crystal, symmetry, system, method, result
RaMg3Pb2, C2/m, -, DFT (r2SCAN), interband ε2 averaged over 800–2500 nm 24
AgCuNiF6, #163, -, r²SCAN+U, electron effective mass mn* (density of states) 9.8 m_0; CB effective density of states at 300 K 7.7e+20 per cm³; energy of the next same-spin conduction band above the lowest conduction band 0.11 eV; mh* 5.3 m_0; mdh* 13 m_0; Nv at 300 K 1.2e+21 per cm³
Cs2Cd3SiAs4, #21, -, r²SCAN+rVV10, electron effective mass along c 0.17 m_0; me*[100] 0.17 m_0; electron effective mass me* along the b direction 0.48 m_0
Sr2Au3ZnSn4, #115, -, DFT (r2SCAN), magnitude of the Zn quadrupole coupling constant 9.67 MHz; highest pure quadrupole resonance frequency of zinc 2.90 MHz
La3Pd4Sn7, #12, -, DFT (r2SCAN), "plasma frequency 3.43 eV; Fermi velocity vF (rms) 4.61 ×10⁵ m/s; ρλ 20.6 ×10⁻¹⁶ Ω m²; lowest plasma frequency ωp 2.88 eV; ωp,max 3.67 eV; product of resistivity and electron mean free path along the most favourable axis 17.6 ×10⁻¹⁶ Ω m²"
Bi3OTe3, #176, (12-31)-oriented surface, r²SCAN+rVV10, surface energy 0.4 J m-2
CuPtGaO4, Imma, -, DFT (r2SCAN), "hole effective mass along [001] 3.9 m_0; m*h,a 5.8 m_0; b-axis hole effective mass 6.4 m_0"
Sc6AlN7, #71, +0.8% biaxial strain in the (001) plane, HSE12s, calculated Eg^dir 1.639 eV; strain energy 2.299 meV atom⁻¹; mean in-plane stress σ∥ (positive = tensile) 4.196 GPa